First-principles data

| Formula | Space group | System | Method | Sommerfeld coefficient γ [mJ/(mol K²)] | lab value |
|---|---|---|---|---|---|
| Ni3N | P6322 | -3% uniaxial strain along [11-20], other dimensions held | PBEsol+DMFT | 7.568 | - |
| Co$_4$NiPt | P6/mmm | under 12 GPa pressure | PBEsol+DMFT | 159.30 | - |
| As$_4$MgNi$_6$ | P$\bar{6}$m2 | - | PBEsol+DMFT | 16.02 | - |
| Fe$_5$Nb$_4$Sc | P4/mmm | - | PBEsol+DMFT | 65.04 | - |
| Ni$_4$Ru | Immm | (010) slab, 3.5 Å slab | PBEsol+DMFT | 56.15 | - |
| TaPt2Pd | Pmmn | - | PBEsol+DMFT | 3.756 | - |
| LaMnSi$_2$Ti | I$\bar{4}$m2 | - | PBEsol+DMFT | 62.30 | - |
| AlMnNiTi | F$\bar{4}$3m | - | PBEsol+DMFT | 2.612 | - |
| Ir$_3$Ni | Fmmm | - | PBEsol+DMFT | 14.580 | - |
| Ti2CrIr | No. 225 | - | PBEsol+DMFT | 12.020 | - |
| La4Ni4Ge2AsP | Imm2 | - | PBEsol+DMFT | 16.79 | - |
| AgCoInPd | Pmmm | [001]–[010] shear strain: +4.5% | PBEsol+DMFT | 128.28 | - |
| A15 vanadium-gallium (V3Ga) | Pm$\bar{3}$n | under biaxial strain of -1.5% in the (001) plane | PBEsol+DMFT | 20.076 | unstrained V3Ga (Pm-3n): Sommerfeld coefficient 96.8 mJ/(mol K²) |
| Mn$_5$Ru | Cmmm | - | PBEsol+DMFT | 53.610 | - |
| PdSn3P4 | Amm2 | - | PBEsol+DMFT | 4.768 | - |
| Nb$_2$C (diniobium carbide) | P$\bar{3}$m1 | under biaxial strain of +0.75% in the (10$\bar{1}$0) plane | PBEsol+DMFT | 2.697 | unstrained NbC0.5 (alloy, orthorhombic): Sommerfeld coefficient 0.839 mJ/(mol K²) |
| In$_2$Ti$_3$ | R$\bar{3}$m | - | PBEsol+DMFT | 24.965 | - |
| Sc2Ti3Ir | R-3m | - | PBEsol+DMFT | 55.362 | - |
| NbSiSb | P4/nmm | (100) surface, 3.6 Å film | PBEsol+DMFT | 10.983 | - |
| BiNiRhSbSr | P4/nmm | [100]–[001] shear strain: +4.5% | PBEsol+DMFT | 8.765 | - |
| CoPtNi4 | Pm | - | PBEsol+DMFT | 116.40 | - |
| TaCo2As2 | P-3m1 | on the lattice of TaCo2P2 | PBEsol+DMFT | 7.135 | - |
| As$_2$Ni$_8$P | C2/m | - | PBEsol+DMFT | 14.30 | - |
| NiPtZn$_6$ | P4/mmm | superlattice period 1 + 1 | PBEsol+DMFT | 5.304 | - |